First-principles data

crystal & space group & functional & result \\
\hline
PdAu3Sn6 & P3m1 & SevenNet-0 (machine-learned potential) & conventional cell volume 244.8 Å³; number of atoms in the cell 10; volume per atom 24.48 Å³ \\
Ni & Fm-3m & GGA-PBEsol & unit-cell volume (4 atoms) 41.47 Å³ \\